DFT results

HSE gives Li on Cd's site in MgCd3O4 (space group Pmmm) (site 2t at 0.5 0.5 0.24) an E(1-/0) - E_VBM of 0.01 eV and an E_CBM - E(1-/0) of 1.27 eV.
r2SCAN + SOC gives positive charge carriers (holes) in SbAsSe₃ (space group P2₁/m) (remark: The undoped crystal's own electrons and holes change the coefficient by 10 μV/K or more up to 10¹⁹ per cm³ at 600 K and up to 10²⁰ at 900 K, and the second set's often at heavier doping and lower temperature too. Those values, of which some even have their sign reversed, hang on the gap, and on giving electrons and holes the same relaxation time. r2SCAN usually makes a gap too narrow. HSE06 gives these bands a gap of 0.54 eV) an absolute Seebeck coefficient S(T = 600 K) at doping level N = 1e+18 cm⁻³ of -9 μV K⁻¹, an absolute Seebeck coefficient S(T = 600 K) at doping level N = 1e+19 cm⁻³ of 308 μV K⁻¹, an absolute Seebeck coefficient S(T = 600 K) at doping level N = 1e+20 cm⁻³ of 274 μV K⁻¹ and an absolute Seebeck coefficient S(T = 600 K) at doping level N = 1e+21 cm⁻³ of 98 μV K⁻¹.
r2SCAN+rVV10 gives CsDySiS4 (space group P212121) a compression modulus of 29 GPa.
HSE06 + SOC gives positive charge carriers (holes) in brookite (titanium dioxide) an absolute Seebeck coefficient S(T = 900 K) at doping level N = 1e+18 cm⁻³ of 807 μV K⁻¹, an absolute Seebeck coefficient S(T = 900 K) at doping level N = 1e+19 cm⁻³ of 608 μV K⁻¹, an absolute Seebeck coefficient S(T = 900 K) at doping level N = 1e+20 cm⁻³ of 412 μV K⁻¹ and an absolute Seebeck coefficient S(T = 900 K) at doping level N = 1e+21 cm⁻³ of 228 μV K⁻¹.
MVS predicts that the (11-20) surface of MoAlN2 (space group P3m1) (9.0 Å film) has an electronic DOS in a window of about ±0.2 eV centered on the Fermi energy of 0.296 states/eV per atom.
r²SCAN predicts that the Ca-Co-Ga compound CaCoGa₄ (space group Pmma) has an interband ε_2 at 3 eV of 19 and an interband ε_2 at 5 eV of 9.0.
r²SCAN gives MgZr9In2 (space group P4/mmm) an elastic modulus c11 of 138 GPa, an elastic modulus c12 of 71.5 GPa, an elastic modulus c13 of 70.8 GPa, an elastic modulus c33 of 138 GPa, an elastic modulus c44 of 67.0 GPa and an elastic modulus c66 of 66.3 GPa.
r2SCAN+U gives zinc cobalt oxide (ZnCo₄O₈) (space group C2/m) (at T = 300 K) a median heat-carrier speed in the most thermally conductive direction of 3.4 km/s and a median phonon lifetime (heat-carrying modes, κ_max direction) of 2.6 ps.